DFT results

At the r2SCAN level, NiPtSb4 [P2/m] shows a DOS(E_F) (with SOC) of 0.31 per eV per atom. At the r2SCAN level, U2Os2Zn [Immm] shows a DOS(E_F) (with SOC) of 1.44 per eV per atom. At the r2SCAN level, Y6CoPt2 [P21/c] shows a DOS(E_F) (with SOC) of 0.78 per eV per atom and a cohesive energy E_c including the spin-orbit interaction of 5.00 eV atom⁻¹. At the r2SCAN level, YHf2N3 [P-3m1] shows a DOS(E_F) (with SOC) of 0.25 per eV per atom and a cohesive energy E_c including the spin-orbit interaction of 7.02 eV atom⁻¹. According to r2SCAN+rVV10, PtBi2Se [R-3m] has a DOS(E_F) (with SOC) of 0.44 per eV per atom. At the r2SCAN level, Ta2WBe2 [P4/mbm] shows a DOS(E_F) (with SOC) of 0.42 per eV per atom and a cohesive energy E_c including the spin-orbit interaction of 6.32 eV atom⁻¹. According to r2SCAN+rVV10, K2Np2PuS6 [C2/m] has a DOS(E_F) (with SOC) of 0.62 per eV per atom. At the r2SCAN+rVV10 level, LaBi3 [Cmcm] shows a DOS(E_F) (with SOC) of 0.50 per eV per atom.